Compound & Symmetry & Case & Theory & 50% thermal conductivity accumulation frequency [cm⁻¹] & 90% thermal conductivity accumulation frequency [cm⁻¹] \\
\hline
MgAlBO$_4$ & Pnma & at 600 K & DFT (r2SCAN) & 135 & 340 \\
BaIn$_2$(P$_2$O$_7$)$_2$ & C2/c & at 300 K & DFT (r2SCAN) & 55 & 203 \\
Sr$_3$Mn$_2$FeO$_9$ & P$\bar{3}$m1 & at 300 K & r2SCAN+U & 90 & 259 \\
Ba$_2$Gd$_2$Si$_4$O$_{13}$ & C2/c & at 600 K & DFT (r2SCAN) & 48 & 326 \\
chromium niobate & I4$_1$md & at 300 K & r2SCAN+U & 92 & 247 \\
SrCa$_2$SbN & P4/mmm & at 300 K & DFT (r2SCAN) & 73 & 264 \\
Sr$_2$ZnAsN & P2$_1$/m & at 300 K & DFT (r2SCAN) & 56 & 122 \\
Hf$_2$ZrPt$_4$Sb$_4$ & I$\bar{4}$2m & at 600 K & DFT (r2SCAN) & 40 & 90 \\
Ba$_3$Ca$_3$As$_4$P$_2$ & P$\bar{6}$2m & at 300 K & r2SCAN+rVV10 & 37 & 83 \\
K4PbO4 & P-1 & at 300 K & DFT (r2SCAN) & 33 & 116 \\
LuSBr & Pmmn & at 600 K & r2SCAN+rVV10 & 43 & 131 \\
Ba$_3$Ru$_2$O$_9$ & R$\bar{3}$c & at 600 K & DFT (r2SCAN) & 41 & 146 \\
potassium thioantimonite & P2$_1$3 & at 300 K & r2SCAN+rVV10 & 26 & 71 \\
Sr$_3$CaCu$_2$O$_6$ & Cm & at 300 K & DFT (r2SCAN) & 72 & 181 \\
NdCrOSe$_2$ & C2/m & at 300 K & DFT (r2SCAN) & 68 & 146 \\
MgGa2SnAs4 & I-42m & at 600 K & r2SCAN+rVV10 & 42 & 107 \\